Computed values

r2SCAN run on La6NiSn2 [P-62m] finished: DOS at EF with SOC = 0.83 per eV per atom
r2SCAN run on HfZrCo2Ir2Zn2 [P-4m2] finished: Vzz at the Hf nucleus = -1.15 ×10²¹ V/m², Hf NQCC (absolute value) = 93.4 MHz, highest nuclear quadrupole resonance frequency of hafnium = 19.8 MHz, Vzz at the Zr nucleus = -0.53 ×10²¹ V/m², asymmetry parameter of the electric field gradient at Zr = 0.26
r2SCAN with HSE06 band edges run on TbPO4 [I41/amd], C on O's site, in the growth that favours it most (remark: further charges may be stable) finished: defect formation energy at the valence band maximum (q = +2) = 0.39 eV, defect formation energy at the valence band maximum (q = +1) = 1.99 eV, defect formation energy at the valence band maximum (q = 0) = 4.33 eV, defect formation energy at the valence band maximum (q = -1) = 8.51 eV, defect formation energy at the valence band maximum (q = -2) = 13.71 eV
r2SCAN with HSE06 band edges run on ErSb on AlGaN2(0001) (remark: this method failed its lab check; 4f levels left out) finished: n-type SBH = 1.23 eV, p-type SBH = 2.96 eV